Calculated properties

Crystal & Symmetry & Functional & Result \\
\hline
AuZn$_2$ & I4/mmm & r2SCAN meta-GGA & convex hull distance ΔE$_{hull}$ 22 meV per atom; crystal binding energy relative to isolated atoms 2.30 eV per atom; Fermi-level density of states 0.24 per eV per atom; Sommerfeld constant without mass enhancement 1.68 mJ/(mol K²); mass per unit volume 11.88 g cm⁻³; E$_{form}$ (SOC) -0.187 eV per atom \\
Mg$_8$Pd$_2$Pt & Immm & r2SCAN meta-GGA & convex hull distance ΔE$_{hull}$ 32 meV per atom; crystal binding energy relative to isolated atoms 3.00 eV per atom; Fermi-level density of states 0.28 per eV per atom; Sommerfeld constant without mass enhancement 7.4 mJ/(mol K²); mass per unit volume 4.98 g cm⁻³; E$_{form}$ (SOC) -0.483 eV per atom \\
NbPd$_2$ & I4/mmm & r2SCAN meta-GGA & convex hull distance ΔE$_{hull}$ 47 meV per atom; crystal binding energy relative to isolated atoms 5.27 eV per atom; Fermi-level density of states 0.57 per eV per atom; Sommerfeld constant without mass enhancement 4.05 mJ/(mol K²); mass per unit volume 10.64 g cm⁻³ \\
CaMgAu$_2$Al & I$\bar{4}$m2 & r2SCAN meta-GGA & convex hull distance ΔE$_{hull}$ 34 meV per atom; crystal binding energy relative to isolated atoms 3.51 eV per atom; Fermi-level density of states 0.49 per eV per atom; Sommerfeld constant without mass enhancement 5.75 mJ/(mol K²); mass per unit volume 7.62 g cm⁻³; E$_{form}$ (SOC) -0.685 eV per atom \\
Nb$_2$Pd$_8$Pt & C2/m & r2SCAN meta-GGA & convex hull distance ΔE$_{hull}$ 16 meV per atom; crystal binding energy relative to isolated atoms 5.07 eV per atom; Fermi-level density of states 0.64 per eV per atom; Sommerfeld constant without mass enhancement 16.5 mJ/(mol K²); mass per unit volume 12.19 g cm⁻³; E$_{form}$ (SOC) -0.397 eV per atom \\
MgNi$_3$B & Pm$\bar{3}$m & r2SCAN meta-GGA & convex hull distance ΔE$_{hull}$ 74 meV per atom; crystal binding energy relative to isolated atoms 4.60 eV per atom; Fermi-level density of states 0.63 per eV per atom; Sommerfeld constant without mass enhancement 7.45 mJ/(mol K²); mass per unit volume 6.26 g cm⁻³ \\
Sr$_2$PdSi & Amm2 & r2SCAN meta-GGA & convex hull distance ΔE$_{hull}$ 37 meV per atom; crystal binding energy relative to isolated atoms 3.69 eV per atom; Fermi-level density of states 0.53 per eV per atom; Sommerfeld constant without mass enhancement 4.96 mJ/(mol K²); mass per unit volume 4.50 g cm⁻³ \\
HfZr4N & C2/c & r2SCAN meta-GGA & convex hull distance ΔE$_{hull}$ 34 meV per atom; crystal binding energy relative to isolated atoms 6.32 eV per atom; Fermi-level density of states 0.62 per eV per atom; Sommerfeld constant without mass enhancement 8.76 mJ/(mol K²); mass per unit volume 7.74 g cm⁻³; E$_{form}$ (SOC) -0.672 eV per atom \\
La$_3$Si$_5$ & Cmcm & r2SCAN meta-GGA & convex hull distance ΔE$_{hull}$ 50 meV per atom; crystal binding energy relative to isolated atoms 5.10 eV per atom; Fermi-level density of states 0.54 per eV per atom; Sommerfeld constant without mass enhancement 10.16 mJ/(mol K²); mass per unit volume 5.11 g cm⁻³ \\
Ca2Pd2Cu & Immm & r2SCAN meta-GGA & convex hull distance ΔE$_{hull}$ 0.0 meV per atom; crystal binding energy relative to isolated atoms 3.83 eV per atom; Fermi-level density of states 0.31 per eV per atom; Sommerfeld constant without mass enhancement 3.65 mJ/(mol K²); mass per unit volume 5.77 g cm⁻³ \\
Ca2Rh3PdGe4 & P-4m2 & r2SCAN meta-GGA & convex hull distance ΔE$_{hull}$ 85 meV per atom; crystal binding energy relative to isolated atoms 4.76 eV per atom; Fermi-level density of states 0.62 per eV per atom; Sommerfeld constant without mass enhancement 14.7 mJ/(mol K²); mass per unit volume 7.25 g cm⁻³ \\
CaPdCd & Pnma & r2SCAN meta-GGA & convex hull distance ΔE$_{hull}$ 0.0 meV per atom; crystal binding energy relative to isolated atoms 3.05 eV per atom; Fermi-level density of states 0.40 per eV per atom; Sommerfeld constant without mass enhancement 2.85 mJ/(mol K²); mass per unit volume 6.42 g cm⁻³ \\